We ran PBEsol, quasi-harmonic to first order on Tl2HgGeTe4 in I-42m, #121 and found that its αL (directional mean, 300 K, PBEsol) is 27.6 ×10⁻⁶ K⁻¹, its average Grüneisen parameter at 300 K (PBEsol) is 1.55 and its PBEsol thermal pressure coefficient at 300 K is 2.09 MPa/K. We ran PBEsol, quasi-harmonic to first order on half-Heusler LiGaSn in F-43m and found that its αL (directional mean, 300 K, PBEsol) is 18.9 ×10⁻⁶ K⁻¹, its average Grüneisen parameter at 300 K (PBEsol) is 1.31 and its PBEsol thermal pressure coefficient at 300 K is 2.35 MPa/K. We ran PBEsol, quasi-harmonic to first order on calcium ruthenium germanide (CaRuGe) in P4/nmm, #129 and found that its αL (directional mean, 300 K, PBEsol) is 9.0 ×10⁻⁶ K⁻¹, its average Grüneisen parameter at 300 K (PBEsol) is 0.90, its a-axis thermal expansion coefficient at 300 K (PBEsol) is 4.6 ×10⁻⁶ K⁻¹, its PBEsol linear thermal expansion coefficient along the b axis at 300 K is 4.6 ×10⁻⁶ K⁻¹ and its CTE ∥ c at 300 K (PBEsol) is 17.6 ×10⁻⁶ K⁻¹. We ran PBEsol, quasi-harmonic to first order on zirconium ruthenium silicide (ZrRuSi3) in I4mm, #107 and found that its αL (directional mean, 300 K, PBEsol) is 10.4 ×10⁻⁶ K⁻¹, its DFT-PBEsol average linear TEC in the range 300–1000 K is 11.2 ×10⁻⁶ K⁻¹, its average Grüneisen parameter at 300 K (PBEsol) is 1.95 and its PBEsol thermal pressure coefficient at 300 K is 4.55 MPa/K. We ran PBEsol, quasi-harmonic to first order on ytterbium aluminum silicide (Yb2AlSi2) in P4/mbm, #127 and found that its αL (directional mean, 300 K, PBEsol) is 12.8 ×10⁻⁶ K⁻¹, its DFT-PBEsol average linear TEC in the range 300–1000 K is 13.7 ×10⁻⁶ K⁻¹, its average Grüneisen parameter at 300 K (PBEsol) is 1.46 and its PBEsol thermal pressure coefficient at 300 K is 2.97 MPa/K. We ran PBEsol, quasi-harmonic to first order on nickel manganese nitride (NiMnN) in P4/mmm, #123 and found that its αL (directional mean, 300 K, PBEsol) is 6.6 ×10⁻⁶ K⁻¹, its DFT-PBEsol average linear TEC in the range 300–1000 K is 8.0 ×10⁻⁶ K⁻¹ and its average Grüneisen parameter at 300 K (PBEsol) is 1.27. We ran PBEsol, quasi-harmonic to first order on Li2NiPb in F-43m and found that its αL (directional mean, 300 K, PBEsol) is 21.5 ×10⁻⁶ K⁻¹, its average Grüneisen parameter at 300 K (PBEsol) is 1.57 and its PBEsol thermal pressure coefficient at 300 K is 3.89 MPa/K. When praseodymium iridium silicide (PrIr2Si2) in P4/nmm, #129 is calculated with PBEsol, quasi-harmonic to first order, the αL (directional mean, 300 K, PBEsol) is 6.9 ×10⁻⁶ K⁻¹, the DFT-PBEsol average linear TEC in the range 300–1000 K is 7.5 ×10⁻⁶ K⁻¹ and the average Grüneisen parameter at 300 K (PBEsol) is 1.70. When intermetallic Mg2Pd5CdPb2 in I4/m, #87 is calculated with PBEsol, quasi-harmonic to first order, the αL (directional mean, 300 K, PBEsol) is 18.6 ×10⁻⁶ K⁻¹, the average Grüneisen parameter at 300 K (PBEsol) is 2.67 and the PBEsol thermal pressure coefficient at 300 K is 6.24 MPa/K. We ran PBEsol, quasi-harmonic to first order on intermetallic Hf7Al6 in R-3m, #166 and found that its αL (directional mean, 300 K, PBEsol) is 8.8 ×10⁻⁶ K⁻¹, its DFT-PBEsol average linear TEC in the range 300–1000 K is 9.4 ×10⁻⁶ K⁻¹, its average Grüneisen parameter at 300 K (PBEsol) is 1.50 and its PBEsol thermal pressure coefficient at 300 K is 3.13 MPa/K. We ran PBEsol, quasi-harmonic to first order on rhenium carbide (Re3C) in P6_3/mmc, #194 and found that its αL (directional mean, 300 K, PBEsol) is 5.3 ×10⁻⁶ K⁻¹, its DFT-PBEsol average linear TEC in the range 300–1000 K is 5.8 ×10⁻⁶ K⁻¹, its average Grüneisen parameter at 300 K (PBEsol) is 2.16 and its PBEsol thermal pressure coefficient at 300 K is 6.30 MPa/K. In experiments on Ti2GeC (P63/mmc), the linear thermal expansion coefficient is 10.3 10⁻⁶/K (211 MAX phase, along a, high-temperature diffraction). We ran PBEsol, quasi-harmonic to first order on Ti2GeC MAX phase in P6_3/mmc, #194 and found that its αL (directional mean, 300 K, PBEsol) is 7.8 ×10⁻⁶ K⁻¹, its DFT-PBEsol average linear TEC in the range 300–1000 K is 9.0 ×10⁻⁶ K⁻¹ and its average Grüneisen parameter at 300 K (PBEsol) is 1.50. We ran PBEsol, quasi-harmonic to first order on thorium platinum germanide (ThPtGe) in P6_3mc, #186 and found that its αL (directional mean, 300 K, PBEsol) is 9.0 ×10⁻⁶ K⁻¹, its DFT-PBEsol average linear TEC in the range 300–1000 K is 9.4 ×10⁻⁶ K⁻¹, its average Grüneisen parameter at 300 K (PBEsol) is 1.86 and its PBEsol thermal pressure coefficient at 300 K is 3.54 MPa/K.